Computed values

When Ti5AlSb2 (titanium aluminum antimonide) (I4/mcm, #140) is calculated with DFT (r2SCAN), the mean Bader basin volume (Ti) is 13.0 Å³, the mean Bader basin volume (Al) is 20.7 Å³ and the mean Bader basin volume (Sb) is 28.5 Å³.

We ran r2SCAN+rVV10 on ZnSnP2 (zinc tin phosphide) (P-4m2, #115) and found that its volume is 22.3 Å³/atom.

We ran r2SCAN+rVV10 on La4AuO4I3 (Amm2, #38) and found that its hole density of states mass is 7.5 m_e, its effective density of valence states at 300 K is 5.1e+20 per cm³ and its distance to the next valence band is 0.19 eV.

When CaTiO3 (Pnma) is measured, the band gap is 3.62 eV. We ran r2SCAN+rVV10 on CaTiO3 (calcium titanium oxide) (R-3, #148) and found that its calculated band gap is 4.15 eV.

When CeHBr2 (R3m, #160) is calculated with hybrid DFT (HSE06), the calculated layer band gap is 4.18 eV.

When intermetallic Fe3RhPt4 (Pmma, #51) is calculated with DFT (r2SCAN), the magnetic moment is 1.45 μB/atom.

When YCoNiB2 (I-4m2) is calculated with DFT (r2SCAN), the absorption of a small sphere in water (400 to 700 nm) is 18 μm²/μm³ and the absorption of a small sphere in water (700 to 1350 nm) is 7.0 μm²/μm³.

When C14H10CoN6O4 (Cc, #9) is calculated with r2SCAN+rVV10, the mean field temperature is 44 K, the Curie Weiss temperature is -44 K, the magnon bandwidth is 7.5 meV, the fastest magnon speed is 5.1 km/s and the slowest magnon speed is 0.58 km/s.